PBEsol predicts that Cd3 Hg1 Te4 in R3m (0.5 GPa) has a frequency of the lowest Γ-point optical mode (negative values denote imaginary frequencies) of 19.45 cm-1.

r2SCAN+U gives Ba4 Fe1 O10 Ti2 in Cmce a magnetization of 0.094 T.

r2SCAN gives Gd1 Na1 O2 in I41/amd a hole effective mass in the ab plane of 0.96 m₀.

r2SCAN+rVV10 predicts that olivine-type Ca2SiSe4 has a volume of 27.9 Å^3/atom.

r2SCAN gives Nb5 Ru6 Sc1 in P2/m a plasma frequency of 4.46 eV, a root mean square (RMS) electron velocity on the Fermi surface of 3.91 ×10⁵ m/s, a product of electrical resistivity ρ and carrier mean free path λ of 10.6 ×10⁻¹⁶ Ω m², a min. plasma freq. of 3.82 eV, a largest principal plasma frequency of 4.96 eV and a figure of merit ρλ along the optimal transport axis of 8.22 ×10⁻¹⁶ Ω m².

HSE06 + spin-orbit coupling predicts that electrons in the conduction band of Ge1 S3 Tl2 in P-1 has a (PF/τ)_max (300 K, abs(S) ≥ 100 μV/K) of 17 ×10¹⁰ W/(m K² s).

r2SCAN gives As3 N4 U4 in Amm2 an orbital-resolved DOS at EF for U 6d (eV⁻¹ per U atom) of 0.080, an orbital-resolved DOS at EF for U 5f (eV⁻¹ per U atom) of 1.20, an orbital-resolved DOS at EF for As 4s (eV⁻¹ per As atom) of 0.019, an orbital-resolved DOS at EF for As 4p (eV⁻¹ per As atom) of 0.12 and an orbital-resolved DOS at EF for N 2p (eV⁻¹ per N atom) of 0.017.

DD-RSH-CAM predicts that an O-on-F substitution (O_F) in sellaite (magnesium difluoride) (remark: further charges may be stable) has an emission linewidth at 300 K for hole capture by the -1 charge state of 0.92 eV.

r2SCAN gives the Ti 2p XPS peak of Cu1 O12 P3 Ti2 in R-3c (reference: titanium, in space group 194) an initial-state term of the binding energy shift ΔEB of 2.84 eV.

r2SCAN+rVV10 gives a Sc-on-Cu substitution (Sc_Cu) in Cu2 O3 Sr1 in Cmmm (sublattice concentration 1/12) a D(E) averaged from about 0.4 eV below to about 0.4 eV above EF of 0.301 states/eV per atom.

DD-RSH-CAM predicts that P on Se's site in InSe3 in P1 (site 1a at 0.98 0.73 0.35) has a trap level Et − Ev (+1/-1) of 0.59 eV and a trap depth Ec − Et (+1/-1) of 1.00 eV.

r2SCAN gives Nb1 Ru2 Y1 in P4/mmm an orbital-resolved DOS at EF for Y 4d (eV⁻¹ per Y atom) of 0.24, an orbital-resolved DOS at EF for Nb 4d (eV⁻¹ per Nb atom) of 0.39 and an orbital-resolved DOS at EF for Ru 4d (eV⁻¹ per Ru atom) of 0.42.